At the r2SCAN+rVV10 level, monoclinic C13H8CuN7S (space group P21/m) shows a shortest C–H distance of 1.08 Å, a shortest C–N distance of 1.17 Å, a smallest nitrogen–nitrogen separation d_min of 1.31 Å, a smallest carbon–carbon separation d_min of 1.38 Å, a shortest C–S distance of 1.64 Å and a shortest Cu–N distance of 1.90 Å.
At the DFT (r2SCAN) level, rhombohedral NaTaN2 (space group R-3m) shows a shortest Ta–N distance of 2.10 Å and a shortest Na–N distance of 2.50 Å.
At the DFT (r2SCAN) level, tetragonal ScHfZr4Ge4 (space group P4/m) shows a smallest germanium–germanium separation d_min of 2.66 Å, a shortest Zr–Ge distance of 2.77 Å, a shortest Sc–Ge distance of 2.80 Å and a shortest Hf–Ge distance of 2.82 Å.
At the DFT (r2SCAN) level, triclinic RbAc(SO4)2 (space group P-1) shows a shortest S–O distance of 1.47 Å, a shortest Ac–O distance of 2.58 Å and a shortest Rb–O distance of 2.83 Å.
At the r2SCAN+rVV10 level, Tl5CeSe4 (space group C2/m) shows a shortest Tl–Se distance of 2.94 Å and a shortest Ce–Se distance of 2.95 Å.
According to DFT (r2SCAN), monoclinic Sr2ZnRhO6 (space group P21/c) has a shortest Rh–O distance of 1.93 Å, a shortest Zn–O distance of 2.05 Å and a shortest Sr–O distance of 2.52 Å.
At the DFT (r2SCAN) level, ZrNiRu2B (space group P4/mmm) shows a shortest Ni–B distance of 1.92 Å, a shortest Ru–B distance of 2.07 Å and a shortest Zr–Ru distance of 2.82 Å.
At the DFT (r2SCAN) level, tetragonal Ba2Au3In4Sb (space group P-4m2) shows a shortest Au–In distance of 2.73 Å, a shortest In–Sb distance of 2.92 Å and a shortest Ba–In distance of 3.68 Å.
According to DFT (r2SCAN), Zr7In3N2 (space group Cmmm) has a shortest Zr–N distance of 2.21 Å and a shortest Zr–In distance of 3.13 Å.
According to r2SCAN+rVV10, rhombohedral La8Si3Te4S (space group R-3m) has a shortest La–Si distance of 3.04 Å, a shortest La–S distance of 3.06 Å and a shortest La–Te distance of 3.27 Å.
At the DFT (r2SCAN) level, monoclinic CaPt2Ge2 (space group C2/m) shows a shortest Pt–Ge distance of 2.50 Å and a shortest Ca–Ge distance of 3.05 Å.
At the r2SCAN+U level, CrVO4-type TiPO4 (space group Cmcm) shows a shortest P–O distance of 1.52 Å and a shortest Ti–O distance of 1.95 Å.
According to DFT (r2SCAN), trigonal VMnAlC (space group P-3m1) has a shortest Mn–C distance of 1.98 Å, a shortest V–C distance of 2.01 Å and a shortest Mn–Al distance of 2.69 Å.
At the DFT (r2SCAN) level, rhombohedral Sc4Ru2CuAl (space group R-3m) shows a shortest Sc–Cu distance of 2.73 Å, a shortest Sc–Ru distance of 2.77 Å and a shortest Sc–Al distance of 2.84 Å.
At the DFT (r2SCAN) level, orthorhombic Rh6InGa5 (space group Cmmm) shows a shortest Rh–Ga distance of 2.58 Å and a shortest Rh–In distance of 2.67 Å.
According to DFT (r2SCAN), tetragonal TiTaRhPt (space group I-4m2) has a shortest Ta–Rh distance of 2.73 Å and a shortest Ti–Pt distance of 2.73 Å.
According to r2SCAN+rVV10, hexagonal La6MnTe2 (space group P-62m) has a shortest La–Mn distance of 3.06 Å and a shortest La–Te distance of 3.36 Å.
According to DFT (r2SCAN), monoclinic Ti8Nb2Ir (space group C2/m) has a shortest Ti–Ir distance of 2.58 Å, a smallest titanium–titanium separation d_min of 2.65 Å and a shortest Ti–Nb distance of 2.79 Å.
At the DFT (r2SCAN) level, orthorhombic SrCuScTe2S (space group Cmcm) shows a shortest Cu–S distance of 2.36 Å, a shortest Cu–Te distance of 2.61 Å, a shortest Sc–S distance of 2.71 Å and a shortest Sr–S distance of 3.07 Å.
According to DFT (r2SCAN), orthorhombic Nb11Co4Ir9 (space group Cmmm) has a shortest Nb–Co distance of 2.49 Å, a shortest Nb–Ir distance of 2.62 Å, a shortest Co–Ir distance of 2.64 Å and a smallest niobium–niobium separation d_min of 2.69 Å.
At the DFT (r2SCAN) level, monoclinic ScZn5 (space group C2/m) shows a smallest zinc–zinc separation d_min of 2.51 Å and a shortest Sc–Zn distance of 2.87 Å.
According to r2SCAN+U, orthorhombic KCo4(PO4)3 (space group Pnnm) has a shortest P–O distance of 1.51 Å, a shortest Co–O distance of 1.97 Å and a shortest K–O distance of 2.75 Å.
According to DFT (r2SCAN), hexagonal Sc2CrFe3 (space group P63/mmc) has a smallest iron–iron separation d_min of 2.43 Å, a shortest Cr–Fe distance of 2.55 Å and a shortest Sc–Fe distance of 2.94 Å.
At the DFT (r2SCAN) level, monoclinic Fe5Co (space group P2/m) shows a shortest Fe–Co distance of 2.44 Å and a smallest iron–iron separation d_min of 2.45 Å.